Zr6C3N2 (C2/m) was studied in r2SCAN, where its mean atomic volume equals 14 Å3/atom. La2SnTe (I4_1/amd) was studied in HSE06, where its mean atomic volume equals 35 Å3/atom. Within r2SCAN, Ba2IrBiO6 (P-1) (remark: doubtful) is found to have a mean atomic volume of 15 Å3/atom. Mg(VO)2(PO4)2 (P21/c) was studied in r2SCAN+U, where its mean atomic volume equals 11 Å3/atom.